First-principles data

Tl₂CdGeSe₄ (No. 121) was studied in PBEsol, where its unit-cell volume (16 atoms) equals 420.5 Å³. Within PBEsol, FeNiB₂ (No. 38) is found to have a volume of the unit cell (Z = 2) of 62.08 Å³. Within HSE06, GaAl3SbPAs2 (Amm2) is found to have a volume of the unit cell of 380.1 Å³ and a number of formula units Z of 2. Within r2SCAN+rVV10, Rb₈Ge₃S₈ (No. 8) is found to have a volume of the unit cell (38 atoms) of 1201 Å³ and a volume per atom of 31.61 Å³. Within revPBE+D3, RbSn₂Br₅ (No. 140) is found to have a volume of the conventional unit cell (32 atoms) of 1020 Å³. SnGe₂Sb (No. 74) was studied in r2SCAN+rVV10, where its unit cell volume (Z = 8) equals 920.3 Å³. BaCu2Si (Pmmn) was studied in r²SCAN, where its unit cell volume equals 169.0 Å³, its number of atoms in the cell equals 8 and its volume per atom equals 21.12 Å³. Within SevenNet-l3i5 (machine-learned potential), Fe₂Cu₃Ge (No. 194) is found to have a cell volume (Z = 2) of 156.0 Å³ and a volume per atom of 13.00 Å³. ordered MgS₀.₅Se₀.₅ (No. 156) was studied in PBEsol, where its unit cell volume equals 97.06 Å³ and its number of atoms in the cell equals 4. La₂Zn₂AsSbO₂ (No. 99) was studied in HSE06, where its unit cell volume equals 162.4 Å³ and its number of formula units Z equals 1. Within r2SCAN+D3(BJ), diindium pentatelluride (No. 12) is found to have a unit cell volume of 487.3 Å³ and a number of formula units Z of 2. ordered Sc₀.₅In₀.₁₂₅Al₀.₃₇₅N (No. 160) was studied in N12, where its unit cell volume (hexagonal axes, 48 atoms) equals 483.5 Å³. Within optB86b-vdW, Ru₃Rh (No. 221) is found to have a unit cell volume of 54.51 Å³, a number of formula units Z of 1 and a volume per atom of 13.63 Å³. Ca₃MgB₈O₁₆ (No. 7) was studied in r²SCAN, where its volume of the unit cell (56 atoms) equals 561.7 Å³. Within r²SCAN, lanthanum orthoniobate (No. 15) is found to have a cell volume of 666.7 Å³, a number of formula units Z of 8 and a volume per atom of 13.89 Å³. Within HSEsol, PdPtS₂ (No. 84) is found to have a unit cell volume (16 atoms) of 266.6 Å³. Within PET-OMat-S (machine-learned potential), Y₄SeS₅ (No. 8) is found to have a unit cell volume of 529.8 Å³, a number of formula units Z of 2 and a volume per atom of 26.49 Å³. Within r²SCAN, Nb₁₃O₃₃ (No. 5) is found to have a cell volume of 1281 Å³ and a number of formula units Z of 2. Within HSE06, MgZrRuRh (No. 111) is found to have a conventional cell volume (16 atoms) of 254.4 Å³ and a volume per atom of 15.90 Å³. PbHg₂S₃ (No. 156) was studied in HSE06 (remark: doubtful: two programs disagree under PBEsol), where its volume of the unit cell equals 174.2 Å³ and its number of formula units Z equals 1. barium carbonate (No. 59) was studied in r²SCAN, where its cell volume V equals 133.0 Å³ and its number of formula units Z equals 2. Sm₂CoNi₂Ga₉ (No. 63) was studied in PBE, where its unit cell volume equals 916.7 Å³ and its number of atoms in the cell equals 56. copper germanium selenide (No. 143) was studied in PBE, where its unit cell volume (12 atoms) equals 272.4 Å³ and its volume per atom equals 22.70 Å³. mercury monoxide (No. 160) was studied in revTPSS (remark: doubtful: it relaxed to a cell whose proportions differ from the given one's by over 8%), where its conventional cell volume (hexagonal axes, Z = 9) equals 306.5 Å³. MgZr₂N₃Cl (No. 123) was studied in BLYP, where its unit cell volume (Z = 1) equals 101.2 Å³. FePt₄PdSb (No. 123) was studied in SevenNet-0 (machine-learned potential), where its unit cell volume equals 120.1 Å³, its number of atoms in the cell equals 7 and its volume per atom equals 17.15 Å³. Within rVV10, orthorhombic palladium disulfide is found to have a unit cell volume (Z = 4) of 237.4 Å³. MgMo₂Se₇ (No. 1) was studied in r2SCAN+rVV10, where its volume of the conventional unit cell (80 atoms) equals 1838 Å³ and its volume per atom equals 22.98 Å³. KZnCO₃F (No. 187) was studied in r²SCAN, where its cell volume V (7 atoms) equals 87.18 Å³. Within PBEsol, ZrSi5N8 (F-43m) is found to have a cell volume of 515.2 Å³ and a number of formula units Z of 4. Mg₂Cu₃Si (No. 166) was studied in PET-OMat-S (machine-learned potential), where its conventional cell volume (hexagonal axes, 18 atoms) equals 258.4 Å³. Mn2Fe5Pd3 (P2/m) was studied in PBEsol (remark: doubtful), where its volume of the conventional unit cell (Z = 1) equals 121.7 Å³ and its volume per atom equals 12.17 Å³.